Calculated properties

When Ge2VSe4 (R-3m) is calculated with r2SCAN + spin-orbit coupling, the V orbital moment for magnetization along the b axis is -0.032 Bohr magnetons.
We ran r2SCAN on Zn₄As₂P (Fd3̄m, cubic) and found that its reflectance (λ = 450 nm) is 37 %, its reflectance (λ = 550 nm) is 30 %, its reflectance (λ = 633 nm) is 27 % and its reflectance (λ = 650 nm) is 28 %.
We ran r2SCAN on Zn₃Mg₆Ba₂ (P6̄2m, hexagonal) and found that its absolute value of the nuclear quadrupole coupling constant of zinc is 3.23 MHz and its highest nuclear quadrupole resonance frequency of zinc is 0.969 MHz.
We ran r2SCAN + spin-orbit coupling on conduction electrons in Ba₃Sb₂P (P6̄2m, hexagonal) (remark: The undoped crystal's own electrons and holes change the coefficient by 10 μV/K or more up to 10¹⁸ per cm³ at 600 K and up to 10¹⁹ at 900 K, and the second set's often at heavier doping and lower temperature too. Those values hang on the gap, and on giving electrons and holes the same relaxation time. r2SCAN usually makes a gap too narrow. HSE06 gives these bands a gap of 0.62 eV) and found that its thermoelectric power at 600 K and a carrier density of 1e+18 cm⁻³ is -406 uV/K, its thermoelectric power at 600 K and a carrier density of 1e+19 cm⁻³ is -371 uV/K, its thermoelectric power at 600 K and a carrier density of 1e+20 cm⁻³ is -197 uV/K and its thermoelectric power at 600 K and a carrier density of 1e+21 cm⁻³ is -48 uV/K.
We ran r2SCAN+rVV10 on CuAu-ordered copper indium telluride (P4̄m2, tetragonal) and found that its average volume of copper atoms by Bader partitioning is 17.2 Å³, its average volume of indium atoms by Bader partitioning is 24.6 Å³ and its average volume of tellurium atoms by Bader partitioning is 38.8 Å³.
We ran r2SCAN on CoCu2Al8 (C2/m) and found that its CIELAB lightness is 84, its CIELAB a* is 1, its yellowness (b*) is -1 and its CIELAB chroma C* is 1.
When PaLiBr₄ (C2/m, monoclinic) is calculated with r2SCAN+rVV10, the in-plane hole effective mass m*h,∥ is 2.7 mₑ, the effective hole mass for density of states calculations is 11 mₑ, the effective DOS Nv (T = 300 K) is 8.8e+20 cm⁻³ and the VB1–VB2 splitting in the spin channel of the VBM is 0.00 eV.
We ran r2SCAN+rVV10 with HSE06 band edges on As-site Si (SiAs) in Sr₃As₄ (Fdd2, orthorhombic) (site 16b at 0.09 0.5 0.0) and found that its unpaired-spin count for q = +1 is 0.00, its unpaired-spin count for q = 0 is 1 and its unpaired-spin count for q = -1 is 0.00.
We ran r2SCAN+rVV10 on Fr2NaPuCl6 (Fm-3m) and found that its distance between the nearest plutonium and chlorine atoms is 2.70 Å, its distance between the nearest sodium and chlorine atoms is 2.71 Å and its distance between the nearest francium and chlorine atoms is 3.83 Å.
We ran r2SCAN on WHfSrO₆ (P3̄1c, trigonal) and found that its largest phonon frequency in the Brillouin zone is 796 cm-1, its mean vibrational frequency is 354 cm-1, its Debye temperature from the first moment of the phonon density of states is 678 K, its largest phonon DOS gap is 65 cm-1, its zero-point vibrational energy (ZPVE) is 65.7 meV/atom and its specific isochoric heat capacity cv at T = 298 K is 0.313 J g⁻¹ K⁻¹.
We ran r2SCAN on Al₂Na₂Se₃ (C2/m, monoclinic) and found that its E above hull is 15 meV/atom, its crystal binding energy relative to isolated atoms is 3.53 eV/atom and its mass per unit volume is 3.28 g cm⁻³.
We ran PBEsol on WMoO₅ (Amm2, orthorhombic) and found that its DOS near EF (about ±0.2 eV) is 0.328 states/eV per atom, its modulus of rigidity (Hill average) is 90.70 GPa, its isotropic Young's modulus in the Voigt–Reuss–Hill (VRH) scheme is 241.2 GPa, its Poisson's ratio from the Hill-averaged bulk and shear moduli is 0.330, its vL (polycrystal) is 7.391 km s⁻¹ and its polycrystalline shear wave velocity is 3.723 km s⁻¹.
When amorphous Ta71Y29 oxide is calculated with r2SCAN+rVV10 (remark: a learned potential made the glass), the harmonic lattice specific heat CV at 100 K is 0.140 J g⁻¹ K⁻¹, the harmonic lattice specific heat CV at 150 K is 0.204 J g⁻¹ K⁻¹, the harmonic lattice specific heat CV at 200 K is 0.252 J g⁻¹ K⁻¹, the harmonic lattice specific heat CV at 250 K is 0.289 J g⁻¹ K⁻¹, the harmonic lattice specific heat CV at 300 K is 0.317 J g⁻¹ K⁻¹ and the harmonic lattice specific heat CV at 400 K is 0.353 J g⁻¹ K⁻¹.
We ran r2SCAN with HSE06 band edges on O-site N (NO) in tilasite (CaMgAsO₄F) (site 8f at 0.11 0.22 0.62) and found that its unpaired-spin count for q = +3 is 0.00, its unpaired-spin count for q = +2 is 1, its unpaired-spin count for q = +1 is 0.00, its unpaired-spin count for q = 0 is 1 and its unpaired-spin count for q = -1 is 0.00.
When C₁₆H₆N₄O₄ (P2₁, monoclinic) is calculated with r2SCAN+rVV10, the conduction-band density-of-states effective mass is 4.2 mₑ, the effective density of states in the conduction band at 300 K is 2.2e+20 cm⁻³, the spacing of the two lowest CBs is 0.00 eV, the hole eff. mass is 7.0 mₑ, the effective hole mass for density of states calculations is 7.4 mₑ and the effective DOS Nv (T = 300 K) is 5e+20 cm⁻³.
When HgKNaTe (F4̄3m, cubic) is calculated with mBJ, the electron effective mass is 0.37 mₑ.